DFT results

When LaNiB3O7 [Cmme] is calculated with r2SCAN+U, the La root mean square displacement (1D RMSD) at 0 K is 0.032 Å, the Ni root mean square displacement (1D RMSD) at 0 K is 0.037 Å, the B root mean square displacement (1D RMSD) at 0 K is 0.048 Å and the O root mean square displacement (1D RMSD) at 0 K is 0.049 Å.

We ran r2SCAN+rVV10 on monoclinic BiKP₂S₆ [P2₁] and found that its shear modulus is 13 GPa and its Young's modulus (Y) is 32 GPa.

When ordered Ba$_{0.5}$Sr$_{0.5}$F$_{2}$ [I4$_{1}$/amd, #141] is calculated with r2SCAN, the net spin moment is 0.00 μB/atom.

When Mg$_{4}$SnB$_{2}$ [Cm, #8] is calculated with r2SCAN, the mean atomic volume is 16.7 Å³ per atom.

We ran r2SCAN on V6SiAs [Pm-3] and found that its K$_{0}$ is 207 GPa.

When K4ZnBi2 [C2221] is calculated with r2SCAN+rVV10, the density is 3.81 g/cc, the energy relative to the most stable decomposition products is -25 meV atom⁻¹ and the E$_{coh}$ is 1.96 eV/atom.

We ran r2SCAN on Ti2SnP [R3m] and found that its imaginary part of the dielectric constant due to interband transitions at 3 eV is 19 and its imaginary part of the dielectric constant due to interband transitions at 5 eV is 10.

We ran r2SCAN on Mg$_{2}$GaPN$_{4}$ [Pmn2$_{1}$, #31] and found that its phonon free energy at 50 K is 91 meV atom⁻¹, its phonon free energy at 100 K is 91 meV atom⁻¹, its phonon free energy at 200 K is 86 meV atom⁻¹, its phonon free energy at 298 K is 76 meV atom⁻¹, its phonon free energy at 600 K is 14 meV atom⁻¹ and its phonon free energy at 1000 K is -121 meV atom⁻¹.